According to r2SCAN+rVV10, Ca<sub>2</sub>CeThAs<sub>4</sub> (P2/m) has a single-crystal elastic constant C44 of 54.7 GPa, a single-crystal elastic constant C55 of 49.5 GPa, a single-crystal elastic constant C66 of 38.4 GPa, a single-crystal elastic constant C15 of -15.7 GPa, a single-crystal elastic constant C25 of 13.7 GPa and a single-crystal elastic constant C35 of -4.4 GPa. At the r2SCAN+rVV10 shifted to the HSE06 gap level, Cs3BiO4 (Imm2) shows a n(0) of 1.79, an electronic contribution to the dielectric constant of 3.21, a refractive index at 589 nm of 1.85, a birefringence Δn at long wavelengths of 0.036, a birefringence value (Δn) at λ = 589 nm of 0.043 and a constringence of 18. According to r²SCAN, LaY<sub>2</sub>Co<sub>2</sub> (C2/c) has a volume of 23.8 Å³/atom. At the r²SCAN level, InGa<sub>2</sub>Sn (Cmcm) shows an average Bader volume of In of 24.5 Å^3, an average Bader volume of Ga of 20.5 Å^3 and an average Bader volume of Sn of 26.5 Å^3.